DFT results

Compound	Symmetry	System	Functional	EPC constant λ	300 K electron mean free path [nm]
TaNbWMo3	Pm	on the lattice of TaNbWRu3	r2SCAN	0.274	17.68
WAl2	Cmcm	-	r2SCAN	0.151	12.40